Computed values

r2SCAN run on D022 TiAl3 finished: thermal expansion at 300 K (a) = 9.9 ppm/K, thermal expansion at 300 K (b) = 9.9 ppm/K, thermal expansion at 300 K (c) = 11.1 ppm/K; vs measured: linear thermal expansion coefficient 13.5 10⁻⁶/K
r2SCAN run on Ag2AlBSe4 in I-4 finished: thermal expansion at 300 K (a) = 18.6 ppm/K, thermal expansion at 300 K (b) = 18.6 ppm/K, thermal expansion at 300 K (c) = -14.2 ppm/K
r2SCAN+rVV10 run on trigonal Te in P3121 finished: thermal expansion at 300 K (a) = 31.0 ppm/K, thermal expansion at 300 K (b) = 31.0 ppm/K, thermal expansion at 300 K (c) = -1.3 ppm/K; vs measured: linear thermal expansion coefficient 27.2 10⁻⁶/K (trigonal, single crystal, in the basal plane, 293 to 373 K), linear thermal expansion coefficient -1.6 10⁻⁶/K (A8, along c)
r2SCAN run on Ba2CuF6 in Cmce finished: thermal expansion at 300 K (a) = -0.9 ppm/K, thermal expansion at 300 K (b) = 37.0 ppm/K, thermal expansion at 300 K (c) = 41.0 ppm/K
r2SCAN run on kotulskite (PdTe) in P63/mmc finished: thermal expansion at 300 K (a) = 13.6 ppm/K, thermal expansion at 300 K (b) = 13.6 ppm/K, thermal expansion at 300 K (c) = 17.7 ppm/K
r2SCAN run on CrFeP in Pnma finished: thermal expansion at 300 K (a) = 10.1 ppm/K, thermal expansion at 300 K (b) = 7.9 ppm/K, thermal expansion at 300 K (c) = 9.0 ppm/K